DFT results

We ran r²SCAN on Y4PtAl3 in Pmm2 and found that its volume of the conventional unit cell is 193.2 Å³ and its number of atoms in the cell is 8.

When SrCl2·2H2O in C2/c is calculated with r²SCAN+rVV10, the volume of the conventional unit cell is 469.8 Å³ and the number of atoms in the cell is 36.

We ran PBE on GaAl3O6 in Cm and found that its volume of the conventional unit cell is 200.6 Å³, its number of formula units Z is 2 and its volume per atom is 10.03 Å³.

When CrSnSeO4 in P-1 is calculated with r²SCAN+U+rVV10, the volume of the conventional unit cell is 762.2 Å³ and the number of atoms in the cell is 56.

When YNiZnSi2 in I-4m2 is calculated with LAK, the volume of the conventional unit cell is 160.6 Å³ and the number of formula units Z is 2.

We ran PBE0 on TiOCl in Pmmn and found that its volume of the conventional unit cell is 115.2 Å³ and its number of atoms in the cell is 6.

We ran PET-OMAD-S (machine-learned potential) on Sc3GaSi in Pm-3m and found that its volume of the conventional unit cell is 118.5 Å³ and its number of atoms in the cell is 5.

We ran LAK on InScO3 in R3m and found that its volume of the conventional unit cell (hexagonal axes) is 198.5 Å³, its number of formula units Z is 3 and its volume per atom is 13.23 Å³.

When PuNi3 in Pm-3m is calculated with r²SCAN, the volume of the conventional unit cell (Z = 1) is 55.79 Å³.

When MoAl4 in Im-3m is calculated with r²SCAN, the volume of the conventional unit cell (Z = 2) is 203.0 Å³.

When ordered Ge0.5Si0.5O2 in P6_3mc is calculated with MACE-MPA-0+D3(BJ) (machine-learned potential), the volume of the conventional unit cell is 228.9 Å³, the number of atoms in the cell is 12 and the volume per atom is 19.08 Å³.

We ran r²SCAN on ScZrTiAl in P4/nmm and found that its volume of the conventional unit cell is 157.4 Å³ and its number of atoms in the cell is 8.

When ThSbN in I4_1/amd is calculated with r²SCAN, the volume of the conventional unit cell (Z = 8) is 556.6 Å³.

We ran rVV10 on Hf2ZrMoSe8 in C2/m (remark: not the ground state) and found that its volume of the conventional unit cell is 596.5 Å³ and its number of formula units Z is 2.

We ran PBEsol on ZrNi4As2 in P42/mnm and found that its volume of the conventional unit cell (14 atoms) is 181.8 Å³ and its volume per atom is 12.98 Å³.

When Mo3Si4C7 in R3m is calculated with SevenNet-0 (machine-learned potential), the volume of the conventional unit cell (hexagonal axes, 42 atoms) is 477.8 Å³.